First-principles data

Cd2SnGeAs4 [No. 121] was studied in DFT-PBEsol (remark: without LO-TO splitting), where its highest zone-center phonon frequency equals 257 cm⁻¹.
K6CoS4 [P63mc] was studied in r2SCAN+rVV10 (remark: without LO-TO splitting), where its highest zone-center phonon frequency equals 270 cm⁻¹.
Ti4NiPd [P4/mmm] was studied in DFT-PBEsol (remark: without LO-TO splitting), where its highest zone-center phonon frequency equals 322 cm⁻¹.
BiCu2AlS4 [I-42m] was studied in DFT-r2SCAN (remark: has imaginary modes; without LO-TO splitting), where its highest zone-center phonon frequency equals 428 cm⁻¹.